Na3U2NpS6 (sodium uranium neptunium sulfide) [C2/m, No. 12] was studied in r2SCAN meta-GGA, where its ωp equals 0.97 eV, its square root of the mean-square Fermi velocity equals 3.24 ×10⁵ m/s, its ρ0 × λ equals 192 ×10⁻¹⁶ Ω m², its minimum plasma energy ħω_p equals 0.22 eV, its maximum Drude plasma frequency equals 1.29 eV and its ρλ along the most favorable axis equals 105 ×10⁻¹⁶ Ω m².
Within r2SCAN meta-GGA, Cs2PtBrCl5 [I4mm, No. 107] is found to have a r2SCAN band gap before spin-orbit correction of 1.98 eV.
Within WC, intermetallic TiRuCu4 [F-43m, No. 216] is found to have a D(E) averaged from about 0.2 eV below to about 0.2 eV above EF of 1.054 states/eV per atom.
Within r2SCAN with HSE06 band edges, the ZnO (000-1)/Pd2B interface (remark: this method failed its lab check) is found to have a φBn of -0.15 eV and a φBp of 2.65 eV.
GeO2N [P2/m, No. 10] was studied in r2SCAN+rVV10, where its B0 equals 41 GPa.
MnS6F2 [C2/m, No. 12] was studied in r2SCAN+rVV10, where its nearest-neighbour spacing d(S–S) equals 2.05 Å and its closest Mn–F contact distance equals 2.15 Å.
Within PET-MAD-S 1.6 (machine-learned potential), the point defect Bi(Se) (site 2 of 8) in V9Se8 (vanadium selenide) [P1, No. 1] (1 out of 16) is found to have a ΔE_sub of 2.12 eV.
intermetallic Ti3ReRh2 [P4/mmm, No. 123] was studied in r2SCAN meta-GGA, where its real dielectric function ε1(633 nm) equals 9.8 and its dielectric loss factor ε″ at 633 nm wavelength equals 29.
Within r2SCAN meta-GGA, Y5GaS4 (yttrium gallium sulfide) [I4/m, No. 87] is found to have a closest Y–S contact distance of 2.79 Å and a closest Y–Ga contact distance of 2.80 Å.
Within r2SCAN+rVV10 with HSE06 band edges, a film of WSi2 (101) on Bi2Se3 (0001) (remark: this method failed a lab check: a barrier's change between two metals on one substrate) is found to have a φBp of 0.86 eV.
Within r2SCAN+SOC, p-type conduction in Bi3In5S12 (bismuth indium sulfide) [C2/m, No. 12] is found to have a S (300 K, doping 1e+18 cm⁻³) of 613 μV/K, a S (300 K, doping 1e+19 cm⁻³) of 416 μV/K, a S (300 K, doping 1e+20 cm⁻³) of 224 μV/K and a S (300 K, doping 1e+21 cm⁻³) of 54 μV/K.
intermetallic Ag2Au3Zn3 [Immm, No. 71] was studied in r2SCAN meta-GGA, where its average Bader volume of Ag equals 16.3 Å3, its average Bader volume of Au equals 20.0 Å3 and its average Bader volume of Zn equals 11.9 Å3.
The point defect Cl(O) in alpha-CaSiO3 [C2/c, No. 15] (site (0.15, 0.15, 0.19), multiplicity 8, Wyckoff letter f) was studied in DD-RSH-CAM, where its trap level Et − Ev (1+/1-) equals 6.46 eV and its trap depth Ec − Et (1+/1-) equals 2.47 eV.
Within HSE06 hybrid DFT, Hf3WO8 [Immm] (remark: doubtful) is found to have a calculated lowest direct bandgap of 0.916 eV.
Within r2SCAN meta-GGA, intermetallic La4Ag3In2 [C2/m, No. 12] is found to have an average Bader volume of La of 25.4 Å3, an average Bader volume of Ag of 27.2 Å3 and an average Bader volume of In of 32.9 Å3.
Na5YbTaP4 (sodium ytterbium tantalum phosphide) [Cc, No. 9] was studied in r2SCAN meta-GGA, where its energy above hull (E_hull) equals 5 meV per atom, its atomisation energy per atom equals 3.42 eV/atom, its mass density equals 3.77 g/cm^3 and its E_form (SOC) equals -0.786 eV/atom.